DFT results

With r²SCAN shifted to the HSE06 gap, we obtain for NaLiTiN2 (space group C2/m) a photon energy at which the direct absorption coefficient reaches 1 μm⁻¹ of 3.32 eV, a calculated onset energy in excess of the band gap Eg of 0.30 eV, a photon energy at which the direct absorption coefficient reaches 10 μm⁻¹ of 3.41 eV, a 589 nm absorption coefficient due to k-conserving transitions of 0.00 per μm and an ideal solar conversion efficiency of a 0.5 micron thick PV cell without phonon-assisted absorption of 2.0 %.
With r²SCAN+U, we obtain for NiCrO4 (space group #12) an electron effective mass me* at 8° from c of 2.8 m_0, an electron m* (∥ b) of 5.4 m_0 and an electron eff. mass (8° off the (100) normal) of 18 m_0.
With r²SCAN+SOC, we obtain for Fe3Al2Si (space group #164) ((0001) biaxial strain, ε∥ = +2%, ε⊥ = 0) (remark: doubtful) a N(E) within ~0.2 eV of EF of 0.813 states/eV per atom, a max. atomic spin moment ms of 0.933 Bohr magnetons and a highest atom-resolved orbital moment mL in absolute value of 0.038 Bohr magnetons.
With DFT-r2SCAN, we obtain for AgAlSi3O8 (space group #2) a mean ε∞ of 2.60, a ⟨ε_static⟩ of 6.1, a mean energy ⟨ħω⟩ of the polar phonon modes of 51 meV and a mean phonon energy of 63 meV.
Calculations on Ca2Os2Ge2C (space group C2/m) with DFT-r2SCAN yield a wavelength of the reflectance dip of 650 nm and a reflectance at the dip of 36 %.
With DFT-r2SCAN, we obtain for Y4Co3Ni (space group Pmm2) a worst-axis resistivity scaling figure of merit ρ0 × λ of 69.9 ×10⁻¹⁶ Ω m².
Calculations on NaHgMnCl5 (space group #15) with r²SCAN+U+rVV10 yield a total magnetic moment per atom of 0.00 μ_B/atom.
Calculations on AgScS2 (space group #160) with DFT-r2SCAN yield an in-plane (ab) hole effective mass of 0.58 m_0 and a mh* along c of 0.90 m_0.
Calculations on C24H27NO6 (space group P1) with DFT-HSE06 yield a calculated min. direct gap of 3.61 eV and a calculated energy gap including spin-orbit interaction of 3.61 eV.
With DFT-PBEsol, we obtain for Ba2SrRuO6 (space group #87) ((001) biaxial strain, ε∥ = -1.5%, ε⊥ = 0) (remark: not the ground state) a frequency of the lowest Γ-point optical mode (negative values denote imaginary frequencies) of 60.58 1/cm.
With DFT-r2SCAN, we obtain for Fe2Ni8Si (space group #12) a total magnetic moment per atom of 0.92 μ_B/atom.
Calculations on Sc-site Zr in cubic double perovskite Ba2ScTaO6 with DFT-HSE06 (remark: further charges may be stable) yield a trap level Et − Ev (0/+) of 4.66 eV and a trap depth Ec − Et (0/+) of 0.00 eV.